Computed values

Crystal & Space group & Theory & Remark & Result \\
\hline
TiAg2In & F-43m & PET-OMAD-S (machine-learned potential) & - & volume of the unit cell 280.4 Å³; number of formula units Z 4 \\
ThZrMn4 & Cmc21 & DFT (r2SCAN) & - & cell volume V (Z = 4) 445.0 Å³ \\
TaHfC2 & P-6m2 & DFT-PBEsol & - & conventional cell volume 146.8 Å³; number of formula units Z 3 \\
Co2Ir & P-6m2 & DFT-PBEsol & not the ground state & volume of the conventional unit cell (6 atoms) 71.34 Å³ \\
TiV2MoN4 & P3m1 & PET-OMat-S (machine-learned potential) & - & unit cell volume 74.18 Å³; number of atoms in the cell 8 \\
HfZrTi2As2 & Cmcm & SCAN+rVV10 & - & volume of the conventional unit cell 412.9 Å³; number of formula units Z 4 \\
fingerite (Cu$_{11}$V$_{6}$O$_{26}$) & - & r2SCAN+U & - & cell volume 489.8 Å³; number of formula units Z 1 \\
B1 Ir1 N1 Sr1 & P4/nmm & DFT (r2SCAN) & - & conventional cell volume 114.7 Å³; number of formula units Z 2 \\
H4 Li2 Pd1 & I4/mmm & SevenNet-l3i5 (machine-learned potential) & - & cell volume V (14 atoms) 131.8 Å³; volume per atom 9.416 Å³ \\
Lu2S3 & Pnma & rev-vdW-DF2 & - & conventional cell volume 401.0 Å³; number of atoms in the cell 20 \\
Cd5 S1 Se2 Te2 & Cm & DFT-PBEsol & - & volume of the unit cell 476.1 Å³; number of formula units Z 2 \\
Li1 O1 Rb1 S1 & P3m1 & PBE+D3 & - & unit cell volume (8 atoms) 185.3 Å³ \\
F4 Ni1 Pb3 & P$\bar{4}$3m & r2SCAN+U & - & unit cell volume (8 atoms) 147.0 Å³ \\
Ce3 N6 V2 & I4/mmm & DFT (r2SCAN) & - & unit cell volume (22 atoms) 283.4 Å³ \\
In2 P1 Sb1 & R3m & DFT-PBEsol & - & cell volume (hexagonal axes) 357.0 Å³; number of formula units Z 3 \\
ZrCo2Sn & I4/mmm & PET-OMat-S (machine-learned potential) & - & cell volume (8 atoms) 124.8 Å³; volume per atom 15.60 Å³ \\
Li1 N1 & I$\bar{4}$m2 & DFT (r2SCAN) & - & cell volume V (8 atoms) 71.60 Å³ \\
BN (boron nitride) & P$\bar{6}$m2 & GFN1-xTB (tight binding) & - & unit cell volume (Z = 2) 37.01 Å³ \\
In1 Nb12 Sb3 & Pmmm & DFT (r2SCAN) & - & unit-cell volume (16 atoms) 296.0 Å³; volume per atom 18.50 Å³ \\
Al1 Zn1 Zr3 & Cmcm & DFT (r2SCAN) & - & unit cell volume (20 atoms) 400.6 Å³; volume per atom 20.03 Å³ \\
zinc-blende cadmium(II) oxide & - & DFT-PBE & - & unit cell volume (8 atoms) 136.4 Å³ \\
Ga1 Mn2 Pt5 & Cmmm & DFT (r2SCAN) & - & conventional cell volume 238.2 Å³; number of atoms in the cell 16; volume per atom 14.89 Å³ \\
Au3 Ba3 Cu1 & Imm2 & DFT (r2SCAN) & - & volume of the conventional unit cell 433.3 Å³; number of atoms in the cell 14 \\
Ba1 O9 Te1 W2 & Pnma & DFT (r2SCAN) & - & unit cell volume (52 atoms) 775.8 Å³; volume per atom 14.92 Å³ \\
AlBAsSb & R3m & DFT-PBE & - & conventional cell volume (hexagonal axes, 12 atoms) 258.9 Å³ \\
F5 O2 Pd1 & P1 & rev-vdW-DF2 & - & unit-cell volume (8 atoms) 100.9 Å³ \\
Cl1 F3 H2 K6 & C2/m & DFT (r2SCAN) & - & volume of the unit cell 529.9 Å³; number of atoms in the cell 24 \\
Al6 Ni3 Rh1 & Amm2 & DFT-PBEsol & - & volume of the conventional unit cell 256.5 Å³; number of formula units Z 2 \\
Hf1 O1 Ti2 & Cmmm & DFT-PBEsol & - & volume of the unit cell 113.0 Å³; number of formula units Z 2 \\
Au1 Cu1 Pd4 Pt2 & I4/mmm & DFT (r2SCAN) & - & unit cell volume 240.1 Å³; number of formula units Z 2; volume per atom 15.01 Å³ \\
Ac4 N2 O3 & C2/m & DFT-PBEsol & - & unit cell volume 380.1 Å³; number of atoms in the cell 18; volume per atom 21.12 Å³ \\
Ge2 Nb2 Si1 Ti3 Zr1 & Amm2 & PET-MAD-S 1.6 (machine-learned potential) & - & cell volume V 302.2 Å³; number of formula units Z 2 \\